{"compound": "monoclinic CaFeIrGe2", "space_group": "C2, no. 5", "method": "PET-OMat-S (machine-learned potential)", "S-wave velocity of the polycrystalline material [km/s]": 2.574, "θ_D from the mean sound velocity [K]": 328.2}